Simulation summary

crystal & space group & method & result \\
\hline
wurtzite GaSb & P63mc & PBE+D3(BJ) & cell volume 115.3 Å³; number of atoms in the cell 4 \\
tetragonal NiPd & I41/amd & EAM (force field) & cell volume (Z = 4) 105.1 Å³ \\
rhombohedral InSbSeTe2 & R3m & PET-MAD-S 1.6+D3(BJ) (machine-learned potential) & cell volume (hexagonal axes, Z = 3) 441.3 Å³ \\
weissbergite (TlSbS2) & P-1 & r²SCAN+D4 & cell volume 440.6 Å³; number of formula units Z 4 \\
cubic Ca6HfSe8 & Fm-3m & PBEsol & cell volume 1577 Å³; number of formula units Z 4; volume per atom 26.29 Å³ \\
hexagonal LaVB4 & P6/mmm & r²SCAN & cell volume (6 atoms) 62.52 Å³ \\
tetragonal ordered BaSe0.5Te0.5 & P4/mmm & r²SCAN & cell volume 162.2 Å³; number of atoms in the cell 4 \\
tetragonal ordered Mg0.8Cd0.2Te & I-4 & r²SCAN & cell volume 681.0 Å³; number of atoms in the cell 20 \\
triclinic Na3MgNbO5 & P-1 & r²SCAN & cell volume 222.6 Å³; number of formula units Z 2 \\
orthorhombic KLiSiN2 & Cccm & HSE06 & cell volume (20 atoms) 268.4 Å³; volume per atom 13.42 Å³ \\
orthorhombic Zr2Ru3IrSi3 & Amm2 & PBEsol & cell volume 265.4 Å³; number of atoms in the cell 18 \\
triclinic ordered Mg0.25Cd0.5Hg0.25S & P1 & PBEsol & cell volume 195.1 Å³; number of atoms in the cell 8; volume per atom 24.39 Å³ \\
orthorhombic Hf3ZrS8 & Immm & MACE-MPA-0 (machine-learned potential) & cell volume 543.0 Å³; number of formula units Z 2 \\
Sr8PdGa2 & C2/m & r²SCAN+rVV10 & cell volume 916.5 Å³; number of formula units Z 2; volume per atom 41.66 Å³ \\
tetragonal Ta4Cu & I4/m & r²SCAN+rVV10 & cell volume 168.3 Å³; number of formula units Z 2 \\
trigonal AgCaYF6 & P3 & PBEsol & cell volume 112.0 Å³; number of atoms in the cell 9; volume per atom 12.45 Å³ \\